At the r²SCAN level, intermetallic BaMg$_5$Ga$_3$ [#63] shows a states at the Fermi level of 0.39 per eV per atom.
At the r2SCAN with HSE06 band edges level, Sb on Ge's site in CuAlGeS4 [I-4] shows a unpaired electrons (charge +1) of 0.00, a unpaired electrons (charge 0) of 1 and a unpaired electrons (charge -1) of 0.00.
According to PBEsol, KInSTe [#9] has a calculated smallest direct gap of 1.607 eV.
At the r2SCAN with HSE06 band edges level, H in an interstitial position in AgAlP$_2$S$_6$ [#43] shows a transition level above valence band (+1/-1) of 1.70 eV and a transition level below conduction band (+1/-1) of 1.47 eV.
At the r2SCAN+rVV10 level, AgVTe4 [C2/m] shows a bulk modulus of 35 GPa.
At the r2SCAN + SOC level, WMo2S6 [P3m1] (remark: The undoped crystal's own electrons and holes change the coefficient by 10 μV/K or more up to 10¹⁸ per cm³ at 900 K, and the second set's often at heavier doping and lower temperature too. Those values hang on the gap, and on giving electrons and holes the same relaxation time. r2SCAN usually makes a gap too narrow. HSE06 gives these bands a gap of 1.45 eV) shows a undoped carriers of each sign (600 K) of 4.3e+15 per cm³ and a undoped carriers of each sign (900 K) of 2.6e+17 per cm³.
At the r²SCAN level, intermetallic ScZrZn$_4$ [#71] shows an elastic constant (C11) of 211 GPa, an elastic constant (C12) of 64.0 GPa, an elastic constant (C13) of 54.5 GPa, an elastic constant (C22) of 133 GPa, an elastic constant (C23) of 57.9 GPa and an elastic constant (C33) of 202 GPa.
At the r²SCAN level, lanthanum magnesium silicide (La$_2$MgSi$_3$) [#69] shows a field gradient Vzz (Mg) of 0.76 ×10²¹ V/m², a field gradient's asymmetry (Mg) of 0.32, a quadrupole coupling size (Mg) of 3.64 MHz and a highest NQR line (Mg) of 1.07 MHz.
At the r²SCAN level, HgCdSTe [#160] (-1% biaxial strain parallel to (0001)) shows a lattice constant a of 4.378 Å, a lattice constant c of 21.82 Å, a density of 6.503 g/cm³, a mean distance to the nearest neighbour of 2.619 Å, a shortest distance from Hg to its first shell of neighbours of 2.644 Å and a longest distance from Hg to its first shell of neighbours of 2.818 Å.
At the LDA level, rhombohedral InLi2AsI6 [R-3] shows a calculated smallest direct gap of 1.260 eV.
At the PBEsol+DMFT level, NiAuTe [F-43m] shows a largest lasting moment of a d shell in the paramagnet of 0.111 μB, a largest instantaneous moment of a d shell of 0.974 μB and a mass enhancement of the quasiparticles of 1.368.
At the r²SCAN level, intermetallic Ti$_3$Zn$_2$In$_2$ [#65] shows an elastic constant (C44) of 51.7 GPa, an elastic constant (C55) of 80.7 GPa and an elastic constant (C66) of 81.4 GPa.
According to r2SCAN + SOC, iron ruthenium gallium silicide (Fe$_4$Ru$_8$GaSi$_3$) [#166] has a magnetic anisotropy constant of 0.18 MJ/m³, a magnetic anisotropy energy of 0.059 meV per magnetic atom, a magnetic anisotropy field of 0.52 T, a magnetic hardness parameter of 0.54, a bound on the energy product of 156 kJ/m³ and a spin magnetisation of 0.88 T.
At the r²SCAN level, tin vanadium sulfide (SnVS$_2$) [#166] shows a mean Bader charge (Sn) of 0.47 e, a mean Bader charge (V) of 1.54 e and a mean Bader charge (S) of -1.01 e.
According to PBEsol, intermetallic Pd$_2$AuSn [#225] has a volume of 16 Å³/atom.
According to r2SCAN+rVV10, C3H5N5O6 [P-1] has an elastic constant (C11) of 36.4 GPa, an elastic constant (C12) of 15.1 GPa, an elastic constant (C13) of 20.0 GPa, an elastic constant (C22) of 32.5 GPa, an elastic constant (C23) of 14.7 GPa and an elastic constant (C33) of 26.4 GPa.
At the HSE06 level, CsCeSiSe$_4$ [#19] shows a calculated least direct gap of 3.17 eV.
At the r²SCAN level, potassium gold arsenide (K$_2$AuAs) [#63] shows an energy of formation of -0.6 eV/atom.
At the r²SCAN level, SnB$_4$S$_7$ [#31] shows a mean electron mass of 0.68 m_e.
According to r²SCAN, Sc5Fe2Cu [I4/mcm] has a magnetisation of 0.11 T and a spin polarisation at Fermi level of 0.0 %.
At the r2SCAN + SOC level, electrons in the conduction band of sodium holmium sulfide (NaHoS$_2$) [#166] shows a Seebeck coefficient at 600 K (doping 1e+18 per cm³) of -625 μV/K, a Seebeck coefficient at 600 K (doping 1e+19 per cm³) of -428 μV/K, a Seebeck coefficient at 600 K (doping 1e+20 per cm³) of -236 μV/K and a Seebeck coefficient at 600 K (doping 1e+21 per cm³) of -83 μV/K.
According to PBEsol, In2Ga2BSb5 [I-4m2] has a lowest optical phonon at the zone centre (negative if imaginary) of 32.86 cm⁻¹.
At the r²SCAN level, a disordered solid solution of Cu$_2$Zn$_{0.75}$Mg$_{0.25}$SiSe$_4$ [#31] shows an energy of formation of -0.5 eV/atom.
According to r2SCAN shifted to the HSE06 gap, AgMg(CO$_3$)$_2$ [#2] has a calculated onset above band gap of 0.12 eV, an onset of direct absorption at 10 per μm of 2.35 eV, a direct absorption at 589 nm of 0.71 per μm and an efficiency of an ideal solar cell 0.5 μm thick by direct absorption of 19.0 %.
According to r2SCAN+rVV10, Ba3SnI8 [C222] has an energy of formation of -1.6 eV/atom.
At the r2SCAN + SOC level, electrons in the conduction band of γ-PdCl$_2$ [#14] (remark: The undoped crystal's own electrons and holes change the coefficient by 10 μV/K or more up to 10¹⁹ per cm³ at 900 K, and the second set's often at heavier doping and lower temperature too. Those values hang on the gap, and on giving electrons and holes the same relaxation time. r2SCAN usually makes a gap too narrow. HSE06 gives these bands a gap of 2.08 eV) shows a highest power factor over relaxation time (300 K) of 7.5 ×10¹⁰ W/(m K² s), a highest power factor over relaxation time (600 K) of 20 ×10¹⁰ W/(m K² s) and a highest power factor over relaxation time (900 K) of 34 ×10¹⁰ W/(m K² s).
At the r²SCAN level, ordered BaGa$_{0.5}$Al$_{1.5}$ [#25] (remark: metallic, and in good metals electrons carry most of the heat) shows a bulk over shear modulus of 1.39, a longitudinal sound speed of 4.44 km/s, a transverse sound speed of 2.69 km/s, a mean sound speed of 2.97 km/s, a Debye temperature of 283 K and a minimum lattice thermal conductivity of 0.56 W/(m K).
According to HSE06, manganese cobalt antimonide (MnCo$_5$Sb) [#123] (remark: doubtful: it includes the strain energy of another functional's geometry) has an energy of formation of 0.2 eV/atom.
According to r²SCAN, intermetallic WPt$_3$Cu$_2$ [#123] has an energy of formation of -0.2 eV/atom.
At the r²SCAN level, La2CuInS5 [Cmc21] (at 300 K) shows a lattice thermal conductivity within one 100 nm grain (a) of 1.9 W/(m K), a lattice thermal conductivity within one 100 nm grain (b) of 1.2 W/(m K) and a lattice thermal conductivity within one 100 nm grain (c) of 1.2 W/(m K).
At the r2SCAN + SOC level, positive charge carriers (holes) in ordered Mg$_{0.2}$Hg$_{0.8}$Se [#119] (remark: The undoped crystal's own electrons and holes change the coefficient by 10 μV/K or more up to 10¹⁹ per cm³ at 300 K, up to 10²⁰ at 600 K and up to 10²⁰ at 900 K, and the second set's often at heavier doping and lower temperature too. Those values, of which some even have their sign reversed, hang on the gap, and on giving electrons and holes the same relaxation time. r2SCAN can close a real gap. HSE06 gives these bands a gap of 0.32 eV) shows a Seebeck coefficient at 900 K (doping 1e+18 per cm³) of -71 μV/K, a Seebeck coefficient at 900 K (doping 1e+19 per cm³) of -40 μV/K, a Seebeck coefficient at 900 K (doping 1e+20 per cm³) of 181 μV/K and a Seebeck coefficient at 900 K (doping 1e+21 per cm³) of 125 μV/K.
According to HSE06+BSE, CFN [#107] has a binding energy of the lowest direct exciton of 4.089 eV, an energy of the lowest bright exciton of 4.667 eV and a refractive index at 589 nm with excitons of 1.534.